DFT results

According to r2SCAN, Ti4SbAs2P [P-3m1] has a total magnetic moment per formula unit of 0.00 Bohr magnetons.
According to HISS, trigonal Ba3FeBi2O9 [P-3m1] (remark: other calculations of this phase find no net moment) has a total magnetic moment of 4.62 μB/formula unit.
According to r2SCAN, orthorhombic Cd3Ga2As2Se2S [Imm2] has a total magnetic moment per formula unit of 0.00 μB.
At the r2SCAN level, ZrRh5Al4 [P4/mmm] shows a total magnetic moment of 0.00 μB/formula unit.
According to r2SCAN, rhombohedral Sr3B2S6 [R-3c] has a total magnetic moment per formula unit of 0.00 Bohr magnetons.
According to r2SCAN, rhombohedral Li2CaNi9 [R-3m] has a net magnetic moment of 4.79 μB per formula unit.
At the r2SCAN+U level, trigonal Lu2CoGaO6 [P31m] (remark: the magnetic order is undecided) shows a total magnetic moment per formula unit of 2.0 Bohr magnetons.
According to r2SCAN, triclinic K8Zn8Mo12O47(O2) [P1] has a total magnetic moment of 0.00 μB per formula unit.
According to r2SCAN+rVV10, orthorhombic Sr2Pd3Sb3 [Immm] has a magnetic moment per formula unit of 0.00 μB.
At the PBEsol level, cubic MoMnIrGe [F-43m] (remark: doubtful) shows a total spin moment of 2.12 μB/formula unit.
According to vdW-DF-cx, Heusler Co2VGa has a magnetic moment of 2.0 μB per formula unit.
At the r2SCAN+rVV10 level, monoclinic Ba2P2S6 [P2_1/c] shows a total magnetic moment of 0.00 μB/formula unit.
At the PBEsol level, tetragonal LaCoNb2O7Br [P4/mmm] (remark: another spin order may be lower) shows a magnetic moment of 2.90 μB/formula unit.
According to r2SCAN, cubic Mg3MnS4 [Pm-3m] has a total magnetic moment of 0.00 μB per formula unit.
At the LDA level, monoclinic FeCoB2 [P2_1/m] (remark: other calculations of this phase find no net moment) shows a net magnetic moment of 0.98 μB/formula unit.
According to r2SCAN, NiFe [R-3m] has a total magnetic moment per formula unit of 3.53 μB.
At the HSE06+D3 level, C15 ZrZn2 [Fd-3m] shows a total spin moment of 1.07 μB/formula unit.
According to PBEsol, orthorhombic Eu2BiSb2 [Immm] (remark: another spin order may be lower) has a net magnetic moment of 13.6 μB per formula unit.
According to revPBE+D3, D022 VPt3 [I4/mmm] (remark: in its own antiferromagnetic order) has a net moment per formula unit of 0.00 μB.
At the r2SCAN+rVV10 level, orthorhombic Sr2Zn3Ge [Fmmm] shows a net magnetic moment of 0.00 μB/formula unit.
According to r2SCAN+U, SrNi2(PO4)2·2H2O [C2/m] has a magnetic moment per formula unit of 0.00 μB.
At the HSEsol level, orthorhombic Ni3Ag [Pmm2] (remark: another spin order may be lower) shows a magnetic moment per formula unit of 2.42 μB.
According to PBE, orthorhombic MnCoNi2 [Pmmm] (remark: not the ground state) has a net magnetic moment of 6.19 μB per formula unit.
According to r2SCAN, triclinic Ba2V2O7 [P-1] has a net magnetic moment of 0.00 μB per formula unit.
According to r2SCAN, ScAu15 [Im-3m] has a total spin moment of 0.00 μB/formula unit.
At the r2SCAN level, tetragonal BaCoIrGe2 [I-4m2] shows a magnetic moment of 0.00 μB per formula unit.
According to PBEsol, monoclinic CoNiPtCu4 [C2/c] (remark: another spin order may be lower) has a net magnetic moment of 2.10 μB per formula unit.
According to r2SCAN, monoclinic beta-MoO3 has a magnetic moment of 0.00 μB per formula unit.
According to r2SCAN+rVV10, hexagonal Zr8Zn [P-62m] (remark: the magnetic order is undecided) has a magnetic moment of 2.04 μB per formula unit.
According to PBEsol, tetragonal Sc5Co4Sn [P4/mmm] has a total magnetic moment per formula unit of 0.40 μB.
At the r2SCAN+rVV10 level, triclinic Tl2Hg3PoTe3 [P-1] shows a magnetic moment of 0.00 μB/formula unit.
According to HSE06, orthorhombic BeGeN2 [Pmc2_1] has a total spin moment of 0.00 μB per formula unit.